formula	space group	method	result
V₆MnFe	Pm-3	r²SCAN	ε_2^inter(0.5 eV) 115; ε_2^inter(0.75 eV) 68; ε_2^inter(1 eV) 55; ε_2^inter(1.25 eV) 57; ε_2^inter(1.5 eV) 53; ε_2^inter(2 eV) 34
Ta₄ZnC₃	P6₃/mmc	r²SCAN	ε_2^inter(3 eV) 15; ε_2^inter(5 eV) 9.7
Ba₂Ga₃Si	Fmmm	r²SCAN	ε_2^inter(0.5 eV) 17; ε_2^inter(0.75 eV) 6.9; ε_2^inter(1 eV) 8.8; ε_2^inter(1.25 eV) 14; ε_2^inter(1.5 eV) 18; ε_2^inter(2 eV) 16
Pt₆TlSn	P4/mmm	r²SCAN	ε_2^inter(3 eV) 18; ε_2^inter(5 eV) 7.3
TiNiGa	P-62m	r²SCAN	ε_2^inter(0.5 eV) 14; ε_2^inter(0.75 eV) 27; ε_2^inter(1 eV) 32; ε_2^inter(1.25 eV) 30; ε_2^inter(1.5 eV) 36; ε_2^inter(2 eV) 29
CoRuRh2	P4/mmm	r²SCAN	ε_2^inter(0.5 eV) 131; ε_2^inter(0.75 eV) 122; ε_2^inter(1 eV) 94; ε_2^inter(1.25 eV) 74; ε_2^inter(1.5 eV) 56; ε_2^inter(2 eV) 35
HfPdAl₂	Cmcm	r²SCAN	ε_2^inter(3 eV) 12; ε_2^inter(5 eV) 10
Zr₂Pd₉Au	P4/mmm	r²SCAN	ε_2^inter(0.5 eV) 38; ε_2^inter(0.75 eV) 31; ε_2^inter(1 eV) 25; ε_2^inter(1.25 eV) 15; ε_2^inter(1.5 eV) 16; ε_2^inter(2 eV) 39
TiNiCu	Pnma	r²SCAN	ε_2^inter(0.5 eV) 21; ε_2^inter(0.75 eV) 20; ε_2^inter(1 eV) 16; ε_2^inter(1.25 eV) 17; ε_2^inter(1.5 eV) 22; ε_2^inter(2 eV) 21
Pd7CuSb2	I4/mmm	r²SCAN	ε_2^inter(0.5 eV) 60; ε_2^inter(0.75 eV) 39; ε_2^inter(1 eV) 32; ε_2^inter(1.25 eV) 24; ε_2^inter(1.5 eV) 17; ε_2^inter(2 eV) 17
Pd12Al3Bi	P4/mmm	r²SCAN	ε_2^inter(3 eV) 13; ε_2^inter(5 eV) 5.7
Sr₂Pd₆BAs	R-3m	r²SCAN	ε_2^inter(3 eV) 8.9; ε_2^inter(5 eV) 4.8